{"formula": "Y₆MoO₁₂", "sg": "R-3, no. 148", "xc": "r2SCAN", "average Bader charge of Y [e]": 2.24, "average Bader charge of Mo [e]": 2.91, "average Bader charge of O [e]": -1.36}
{"formula": "Co₂RhIr₂", "sg": "P-3m1, no. 164", "xc": "r2SCAN", "reflectance at 450 nm [%]": 70, "reflectance at 550 nm [%]": 73, "reflectance at 633 nm [%]": 76, "reflectance at 650 nm [%]": 77}
{"formula": "hexagonal Nd(OH)₃", "xc": "HSE06", "remark": "4f levels left out", "calculated min. direct gap [eV]": 5.41}
{"formula": "Na₂Ni₃O₅", "sg": "P-1, no. 2", "xc": "r2SCAN+U", "average QTAIM atomic volume of Na [Å3]": 7.0, "average QTAIM atomic volume of Ni [Å3]": 8.3, "average QTAIM atomic volume of O [Å3]": 11.4}
{"formula": "CuRhF₆", "sg": "P-31c, no. 163", "xc": "r2SCAN shifted to the HSE06 gap", "calculated optical absorption onset relative to Eg [eV]": 0.02, "direct optical absorption onset E_onset at 10 μm⁻¹ [eV]": 1.18, "α_dir(589 nm) [per μm]": 55, "ideal solar conversion efficiency of a 0.5 micron thick PV cell without phonon-assisted absorption [%]": 29.7}
{"formula": "hexagonal InN(11-20) with a tetragonal AlInAs₂(100) [zincblende (110)] overlayer", "xc": "r2SCAN+rVV10 with HSE06 band edges", "barrier height for holes going from the film to the substrate [eV]": 1.41, "barrier height for electrons going from the substrate to the film [eV]": 2.12}
{"formula": "VRu₃", "sg": "P6₃/mmc, no. 194", "xc": "r2SCAN", "paramagnetic Curie–Weiss temperature [K]": 168}
{"formula": "LaAuSi", "sg": "Pmma, no. 51", "xc": "PET-OMAD-S (machine-learned potential)", "lowest zone-centre optic mode frequency (negative when imaginary) [cm⁻¹]": 51.53}
{"formula": "Al₅BNP₃As₂", "sg": "Pm, no. 6", "xc": "r2SCAN", "cell volume per atom [Å3/atom]": 17.7}
{"formula": "Ag₄Zn₂Si₂Se₃S₅", "sg": "P1, no. 1", "case": "+1.5% uniaxial strain along [100]", "xc": "r2SCAN", "lowest zone-centre optic mode frequency (negative when imaginary) [cm⁻¹]": 31.89, "orientationally averaged electronic relative permittivity εr,∞": 6.181, "orientationally averaged refractive index in the long-wavelength limit": 2.486}
{"formula": "MnFe2I8", "sg": "C2/m", "xc": "r2SCAN+U+rVV10", "hole effective mass at 14° from [10−1] [m0]": 4.2, "m*h,b [m0]": 5.2, "hole effective mass at 26° from [101] [m0]": 7.6}
{"formula": "chalcopyrite ZnSiAs₂", "case": "silicon self-interstitial, in the growth that favours it most", "xc": "r2SCAN with HSE06 band edges", "formation energy E_f of the defect with charge +2 for a Fermi level at the top of the valence band [eV]": 2.56, "formation energy E_f of the defect with charge +1 for a Fermi level at the top of the valence band [eV]": 3.47, "formation energy E_f of the defect with charge 0 for a Fermi level at the top of the valence band [eV]": 3.98, "formation energy E_f of the defect with charge -1 for a Fermi level at the top of the valence band [eV]": 5.40, "formation energy E_f of the defect with charge -2 for a Fermi level at the top of the valence band [eV]": 7.02}